According to r2SCAN+U, Yb2CoRhO6 (C2/m) has a distance to the next valence band of its spin of 0.00 eV. At the r²SCAN level, Pb2Ag5O6 (#162) shows an electrons per atom (filled shells, Ag 4d) of 9.8, a band centre from the Fermi level (filled shells, Ag 4d) of -3.95 eV, an electrons per atom (filled shells, Pb 6s) of 1.1, a band centre from the Fermi level (filled shells, Pb 6s) of -8.26 eV, an electrons per atom (filled shells, Pb 6p) of 0.9 and a band centre from the Fermi level (filled shells, Pb 6p) of -5.27 eV. According to r2SCAN+rVV10 and r2SCAN, C3H4AgN3 (#33) (remark: signs depend on the cell's orientation) has a piezoelectric stress coefficient (e15) of 0.05 C/m², a piezoelectric stress coefficient (e24) of -0.13 C/m², a piezoelectric stress coefficient (e31) of 0.12 C/m², a piezoelectric stress coefficient (e32) of -0.10 C/m² and a piezoelectric stress coefficient (e33) of -0.08 C/m². According to r²SCAN, BiSn4Mg8 (#221) has a permittivity at 633 nm (ε1) of 11 and a permittivity at 633 nm (ε2) of 22. At the r²SCAN level, CoYGe3 (#65) shows a mean Bader charge (Y) of 1.70 e, a mean Bader charge (Co) of -0.56 e and a mean Bader charge (Ge) of -0.38 e. At the r²SCAN level, Rh2FeIn (P4/mmm) shows an interband ε2 (0.5 eV) of 35, an interband ε2 (0.75 eV) of 25, an interband ε2 (1 eV) of 24, an interband ε2 (1.25 eV) of 27, an interband ε2 (1.5 eV) of 36 and an interband ε2 (2 eV) of 31. At the r²SCAN level, Sn2Ni4Ca3 (#12) shows an energy of formation of -0.35 eV/atom. According to r²SCAN, TaTi2Hf3N6 (#187) has a bulk modulus of 290 GPa. According to r2SCAN+rVV10, Pb2AgCl5 (#15) has a distance to the next valence band of 0.44 eV. At the r2SCAN+rVV10 level, HfH2P2O6 (#164) shows an electrons per atom (filled shells, Hf 5d) of 1.7, a band centre from the valence band top (filled shells, Hf 5d) of -3.99 eV, an electrons per atom (filled shells, H 1s) of 1.0, a band centre from the valence band top (filled shells, H 1s) of -3.73 eV, an electrons per atom (filled shells, P 3p) of 1.4 and a band centre from the valence band top (filled shells, P 3p) of -5.29 eV. At the GGA-PBEsol level, Cs2SCl6 (#225) shows a lowest optical phonon at the zone centre (negative if imaginary) of 50.70 cm⁻¹, a mean electronic relative permittivity of 3.546, a mean lattice thermal conductivity at 300 K of 0.718 W/(m K), a mean lattice thermal conductivity at 300 K with a single isotope of each element of 0.758 W/(m K), a long-wavelength refractive index (mean over directions) of 1.883 and a birefringence (extraordinary less ordinary index) of 0.000. At the r²SCAN level, α-FeSi2 in contact with Si(111), with segregated Ga shows an interface energy of 1.36 J/m². At the r2SCAN+U level, NbTiFeO6 (#102) shows an energy of formation of -2.73 eV/atom. At the r²SCAN level, GaSi2P (#160) shows a bulk modulus of 90 GPa. According to r2SCAN+rVV10, K5Rb3Br8 (#166) has a distance to the next valence band of 0.00 eV. At the r2SCAN+D3(BJ)-ATM level, CuRbSe (#139) (remark: without LO-TO splitting) shows a top optical phonon of 331 cm-1.